formula; space group; case; method; result
orthorhombic Mg2Ni4Si3; Cmce, No. 64; -; DFT (r2SCAN); states at the Fermi level 0.41 per eV per atom
orthorhombic AgF8GaNi2; Cmmm, No. 65; -; r2SCAN+U; "elastic constant (C11) 215 GPa; elastic constant (C12) 32.6 GPa; elastic constant (C13) 84.8 GPa; elastic constant (C22) 184 GPa; elastic constant (C23) 60.8 GPa; elastic constant (C33) 181 GPa"
rhombohedral Hf3N8ScZr4; R-3m, No. 166; -; DFT (r2SCAN); "electrons per atom (filled shells, Sc 3d) 1.6; band centre from the Fermi level (filled shells, Sc 3d) -4.30 eV; electrons per atom (filled shells, Hf 5d) 2.3; band centre from the Fermi level (filled shells, Hf 5d) -4.88 eV; electrons per atom (filled shells, Zr 4d) 2.5; band centre from the Fermi level (filled shells, Zr 4d) -4.15 eV"
rhombohedral Mg3Rh4Ti; R-3m, No. 166; -; DFT (r2SCAN); "reflectance (450 nm) 54 %; reflectance (550 nm) 53 %; reflectance (633 nm) 54 %; reflectance (650 nm) 54 %"
monoclinic K3Lu(PO4)2 (potassium lutetium double phosphate); P21/m, No. 11; at 300 K; DFT (r2SCAN); cubic forces at classical thermal displacements percent of harmonic 14
Zr5BSb3; P63/mcm; -; DFT (r2SCAN); "electrons per atom (filled shells, Zr 4d) 3.2; band centre from the Fermi level (filled shells, Zr 4d) -2.44 eV; electrons per atom (filled shells, B 2p) 2.4; band centre from the Fermi level (filled shells, B 2p) -2.51 eV; electrons per atom (filled shells, Sb 5s) 1.5; band centre from the Fermi level (filled shells, Sb 5s) -10.57 eV"
rhombohedral CoF6Ra; R-3m, No. 166; -; derived from the RPA on formation and cohesion (on r2SCAN's orbitals); formation energy per F atom by the RPA -3.51 eV
Co4Pt; I4/m; (121) surface, ending in Co4Pt over Co4Pt; DFT (r2SCAN); surface energy 2.00 J/m2